Simulation summary

[HSE] Ga3AlP4 (I-42m): largest principal value of the lattice thermal conductivity tensor at 300 K (HSE06, phonon BTE) = 58.79 W/m-K
[HSE] AgIn2AsS2 (I-4m2): largest principal value of the lattice thermal conductivity tensor at 300 K (HSE06, phonon BTE) = 3.23 W/m-K
[HSE] Na3TaNb2O6 (P-6m2), temperature: 300: largest principal value of the lattice thermal conductivity tensor at 300 K (HSE06, phonon BTE) = 41.57 W/m-K, average lattice thermal conductivity without isotope scattering at 300 K from the Boltzmann transport equation using HSE06 = 29.01 W/m-K, 4ph share of the total scattering rate of heat-carrying phonons at 300 K (HSE06 phonon BTE) = 7.6 %, κ-weighted median phonon MFP (HSE06, BTE, 300 K) = 50.1 nm, 300 K lattice thermal conductivity (LTC) along a from the Peierls–Boltzmann equation using HSE06 = 41.57 W/m-K, HSE06 phonon thermal conductivity in the b direction at 300 K from Boltzmann transport theory = 41.57 W/m-K
[HSE] Ti2Co2SnTe (P-4m2), temperature: 300: largest principal value of the lattice thermal conductivity tensor at 300 K (HSE06, phonon BTE) = 21.44 W/m-K, average lattice thermal conductivity without isotope scattering at 300 K from the Boltzmann transport equation using HSE06 = 21.81 W/m-K, 4ph share of the total scattering rate of heat-carrying phonons at 300 K (HSE06 phonon BTE) = 3.5 %, κ-weighted median phonon MFP (HSE06, BTE, 300 K) = 83.1 nm, 300 K lattice thermal conductivity (LTC) along a from the Peierls–Boltzmann equation using HSE06 = 21.44 W/m-K, HSE06 phonon thermal conductivity in the b direction at 300 K from Boltzmann transport theory = 21.44 W/m-K
[HSE] LiCuGa2Te4 (I-4), temperature: 300: largest principal value of the lattice thermal conductivity tensor at 300 K (HSE06, phonon BTE) = 7.69 W/m-K, average lattice thermal conductivity without isotope scattering at 300 K from the Boltzmann transport equation using HSE06 = 7.08 W/m-K, 4ph share of the total scattering rate of heat-carrying phonons at 300 K (HSE06 phonon BTE) = 18.0 %, κ-weighted median phonon MFP (HSE06, BTE, 300 K) = 180.0 nm, 300 K lattice thermal conductivity (LTC) along a from the Peierls–Boltzmann equation using HSE06 = 6.58 W/m-K, HSE06 phonon thermal conductivity in the b direction at 300 K from Boltzmann transport theory = 6.58 W/m-K
[HSE] Mg2ZnTe3 (Cmc21), temperature: 300, grain: 20: largest principal value of the lattice thermal conductivity tensor at 300 K (HSE06, phonon BTE) = 10.65 W/m-K, average lattice thermal conductivity without isotope scattering at 300 K from the Boltzmann transport equation using HSE06 = 9.87 W/m-K, 4ph share of the total scattering rate of heat-carrying phonons at 300 K (HSE06 phonon BTE) = 16.6 %, κ-weighted median phonon MFP (HSE06, BTE, 300 K) = 199.5 nm, 300 K lattice thermal conductivity (LTC) along a from the Peierls–Boltzmann equation using HSE06 = 8.69 W/m-K, HSE06 phonon thermal conductivity in the b direction at 300 K from Boltzmann transport theory = 9.38 W/m-K
[HSE] Cs2Mg3Te4 (Ibam): largest principal value of the lattice thermal conductivity tensor at 300 K (HSE06, phonon BTE) = 0.63 W/m-K, HSE06 isotope effect P = κ_pure/κ_nat − 1 on the lattice thermal conductivity at 300 K = 2.02 %
[HSE] AlVO4 (Cmcm), temperature: 300: largest principal value of the lattice thermal conductivity tensor at 300 K (HSE06, phonon BTE) = 24.49 W/m-K, average lattice thermal conductivity without isotope scattering at 300 K from the Boltzmann transport equation using HSE06 = 20.73 W/m-K, 4ph share of the total scattering rate of heat-carrying phonons at 300 K (HSE06 phonon BTE) = 3.4 %, κ-weighted median phonon MFP (HSE06, BTE, 300 K) = 41.1 nm, 300 K lattice thermal conductivity (LTC) along a from the Peierls–Boltzmann equation using HSE06 = 24.49 W/m-K, HSE06 phonon thermal conductivity in the b direction at 300 K from Boltzmann transport theory = 20.36 W/m-K
[HSE] FeB2 (Pnma): largest principal value of the lattice thermal conductivity tensor at 300 K (HSE06, phonon BTE) = 57.29 W/m-K